First-principles data

crystal; space group; functional; result
LiMg₂B₄; R3̄m; rev-vdW-DF2; unit cell volume (hexagonal axes, 21 atoms) 229.5 Å³
LaLuTe6; Amm2; r2SCAN+rVV10; "unit cell volume 491.4 Å³; number of formula units Z 2; volume per atom 30.71 Å³"
Hf2CrPt; P4/mmm; OFR2; volume of the conventional unit cell (Z = 1) 67.15 Å³
Zn₂HfSnO₆; R3; r2SCAN+rVV10; "unit cell volume (hexagonal axes) 340.9 Å³; number of atoms in the cell 30"
LaYCu₂Ni₂; P3̄m1; DFT (r2SCAN); conventional cell volume (Z = 1) 112.0 Å³
Zn2STe; P3m1; vdW-DF2; "cell volume V 109.7 Å³; number of formula units Z 1"
SrPtZn; P6̄m2; WC; "volume of the unit cell (Z = 1) 68.63 Å³; volume per atom 22.88 Å³"
RbCN; Pmmn; MACE-MPA-0 (machine-learned potential); cell volume V (6 atoms) 156.6 Å³